Within r2SCAN meta-GGA, IrRh2Mo (Ama2, #40) is found to have a ħω_p (intraband, unscreened) of 4.82 eV, a minimum unscreened plasma energy over polarizations of 4.43 eV, a ħω of the lowest plasmon of 10.23 eV, a solar absorptance αs (opaque) of 33 %, a T_lum (film thickness 10 nm) of 7 % and a hyperbolic bandwidth of 0.00 eV.
Within r2SCAN meta-GGA, Pt7Cr (Fm-3m, #225) is found to have a magnetic moment per atom of 0.5 μB/atom.
Within MACE-MPA-0 (machine-learned potential), InSn3O (Pm-3m, #221) is found to have a volume of 23 Å³/atom.
ZnRh6Sc5 (Immm, #71) was studied in r2SCAN meta-GGA, where its ħω_p (intraband, unscreened) equals 4.07 eV, its minimum unscreened plasma energy over polarizations equals 3.74 eV, its ħω of the lowest plasmon equals 11.71 eV, its plasmonic quality factor −ε1/ε2 at 633 nm equals 0.44, its solar absorptance αs (opaque) equals 41 % and its T_lum (film thickness 10 nm) equals 39 %.
Within CAM-B3LYP, Sr2AgAuO4 (C2/m) (remark: without LO-TO splitting) is found to have a highest phonon wavenumber at q = 0 (without LO–TO splitting) of 611 cm-1.
Within r2SCAN+U, Ba3HfV2O9 (C2) is found to have a first-neighbor distance r(V–O) of 1.80 angstrom, a first-neighbor distance r(Hf–O) of 2.08 angstrom and a first-neighbor distance r(Ba–O) of 2.77 angstrom.
Va_Ca in CaBa2C6O6N6 (R-3, #148) was studied in HSE06 hybrid DFT (remark: further charges may be stable), where its E(−1/−2) - E_VBM equals 0.74 eV and its E_CBM - E(−1/−2) equals 5.29 eV.
P-4m2 AlInP2(100) [zincblende (110)] on I-42d AgInS2(110) was studied in r2SCAN+rVV10 with dielectric-dependent hybrid r2SCAN band edges (remark: not checked against measurements), where its valence band offset of AlInP2 with respect to AgInS2 equals 0.45 eV and its conduction band offset of AlInP2 with respect to AgInS2 equals 1.06 eV.
Within r2SCAN+U, WZrCa2O6 (P2_1/c, #14) is found to have a band gap pressure coefficient of -5.6 meV/GPa, a theoretical change in band gap per unit volumetric strain of 0.96 eV, a theoretical change in the smallest direct energy gap per unit volumetric strain of 0.30 eV, a logarithmic derivative of the magnetic moment with respect to volume of 0.23 and a bulk modulus B of 170 GPa.
Within r2SCAN+rVV10 with HSE06 band edges, F_S in Tl3SbS3 (R3m, #160) is found to have an E(+1/−1) - E_VBM of 1.50 eV and an E_CBM - E(+1/−1) of 0.43 eV.
Within r2SCAN meta-GGA, CoFe3La2 (R-3m, #166) is found to have a volume of 18 Å³/atom.
Within r2SCAN meta-GGA, Mg3(AsO4)2 (P21/c) is found to have an E_hull of 7 meV per atom, an atomisation energy per atom of 4.81 eV per atom and a D_calc of 3.39 g/cm^3.
Within HSE06 hybrid DFT, Cu3GdBa2O6 (P4/mmm, #123) (remark: with a line 84% as strong at 574 cm⁻¹) is found to have a HSE06 frequency of the strongest IR mode of 336 cm-1.
InZrHf2C (P4/mmm, #123) was studied in DFT-LDA, where its volume equals 18 Å³/atom.
The (001) surface of Hf3Zr2N4 (C2/m) was studied in r2SCAN meta-GGA, where its work function equals 3.2 eV.
C2BrNO (P-1) (at 4.5 GPa) was studied in SevenNet-l3i5+D3(BJ) (machine-learned potential) (remark: without LO-TO splitting), where its highest phonon wavenumber at q = 0 (without LO–TO splitting) equals 2244 cm-1.
Np2NaCs3O9 (P-3m1, #164) was studied in HSE06 hybrid DFT, where its theoretical Eg (direct) equals 2.78 eV, its theoretical band gap in the presence of spin-orbit coupling equals 2.09 eV and its theoretical minimum direct band gap with spin-orbit coupling equals 2.09 eV.
Electrons in La5YN6 (C2/m) was studied in r2SCAN with spin–orbit coupling (remark: The undoped crystal's own electrons and holes change the coefficient by 10 μV/K or more up to 10¹⁸ per cm³ at 300 K, up to 10¹⁹ at 600 K and up to 10²⁰ at 900 K, and the second set's often at heavier doping and lower temperature too. Those values hang on the gap, and on giving electrons and holes the same relaxation time. r2SCAN usually makes a gap too narrow. HSE06 gives these bands a gap of 0.74 eV), where its Seebeck coefficient S at T = 600 K and doping concentration 1e+18 cm⁻³ equals -163 uV/K, its Seebeck coefficient S at T = 600 K and doping concentration 1e+19 cm⁻³ equals -236 uV/K, its Seebeck coefficient S at T = 600 K and doping concentration 1e+20 cm⁻³ equals -163 uV/K and its Seebeck coefficient S at T = 600 K and doping concentration 1e+21 cm⁻³ equals -48 uV/K.
CuGeSe3 (P2_1/m, #11) was studied in r2SCAN+rVV10, where its T_lum (film thickness 10 nm) equals 56 %, its hyperbolic bandwidth equals 0.74 eV and its mean imaginary dielectric constant ε₂ due to interband transitions at wavelengths of 800 to 2500 nm equals 2.5.
Within r2SCAN meta-GGA, NbPuRbO6 (C2, #5) is found to have a μ0M of 0.14 T.
Within r2SCAN+rVV10, zinc chloride (R-3m, #166) is found to have a formation energy per atom of -1.4 eV per atom. When ZnCl2 (phase not stated) is measured, the formation enthalpy is -415.05 kJ/mol, or -1.4339 eV/atom (298.15 K).
Within r2SCAN with HSE06 band edges, Be on B's site in Al7BN8 (Cm) (remark: further charges may be stable) is found to have a number of singly occupied orbitals in the 0 charge state of 1 and a number of singly occupied orbitals in the -1 charge state of 0.00.
Sr3CaY3Te8 (R-3m) was studied in r2SCAN+rVV10, where its Sr 4d contribution to N(EF) in states per eV per Sr atom equals 0.31, its Ca 3d contribution to N(EF) in states per eV per Ca atom equals 0.066, its Y 4d contribution to N(EF) in states per eV per Y atom equals 0.70, its Te 5s contribution to N(EF) in states per eV per Te atom equals 0.001 and its Te 5p contribution to N(EF) in states per eV per Te atom equals 0.028.
PtAgAs (F-43m, #216) was studied in N12, where its formation energy per atom equals 0.1 eV per atom.